Calculated properties

RbHgNpTe3 (Cmcm) by r2SCAN+rVV10 => total magnetic moment per atom 0.67 Bohr magnetons per atom
ScVO4(110) (I4_1/amd) grown on TeO2(101) (P4_12_12) by r2SCAN+rVV10 with HSE06 band edges => VBO (ScVO4 relative to TeO2) -1.55 eV, CBO (ScVO4 relative to TeO2) -1.53 eV
Fe3Ir (P6_3/mmc) by r2SCAN+SOC => magnetic anisotropy constant K 10.3 MJ/m³
Re4Si7 (Cm), using the HSE06-relaxed structure by PBEsol with ACBN0's U's (remark: with no U on a p shell) => calculated energy band gap 0.39 eV; vs lab value: ReSi1.75 (alloy, triclinic, P1): band gap 0.12 eV (298 K, indirect, optical measurements)
Mn2Au (I4/mmm) by DFT (r2SCAN) => volume scaling exponent of the magnetic moment 0.50, bulk modulus 111 GPa
C24H16N2 (Cm) by r2SCAN+rVV10 => B/G 2.44, longitudinal wave velocity 3.83 km s⁻¹, transverse elastic wave velocity vt 1.97 km s⁻¹, Debye sound velocity vD 2.21 km s⁻¹, ΘD 313 K, theoretical minimum κL 0.98 W/mK
TiGeO4 (P2/c) by AFQMC on cohesion (with the RPA's size correction) => AFQMC cohesive energy 5.80 eV per atom, ratio of the correlation contribution to the total cohesive energy 43 %
CaLa2MgFe (P4/mmm) by DFT (r2SCAN) => total magnetic moment per atom 0.00 Bohr magnetons per atom